First-principles data

When DyPtSn (No. 189) is calculated with GGA-PBE, the unit-cell volume (9 atoms) is 197.4 Å³ and the volume per atom is 21.93 Å³.
We ran GGA-PBEsol on YInGa2Al2P6 (No. 8) and found that its cell volume is 542.4 Å³ and its number of formula units Z is 2.
We ran PET-MAD-S 1.6 (machine-learned potential) on NaLaO2 (R3m) and found that its volume of the conventional unit cell (hexagonal axes) is 207.4 Å³ and its number of formula units Z is 3.
When Cu3Ga2Al (No. 123) is calculated with GGA-PBEsol, the unit cell volume (Z = 1) is 79.40 Å³.
When Rh3V2O10 (No. 14) is calculated with r2SCAN meta-GGA, the unit cell volume is 304.2 Å³ and the number of formula units Z is 2.
When Si3Ge (No. 115) is calculated with DFT-LDA, the volume of the conventional unit cell is 82.13 Å³ and the number of atoms in the cell is 4.
We ran GGA-PBEsol on Mn2NCl (No. 6) and found that its cell volume V is 53.41 Å³ and its number of atoms in the cell is 4.
We ran GGA-PBE on CsBiGeS4 (No. 14) and found that its unit cell volume (Z = 4) is 860.4 Å³.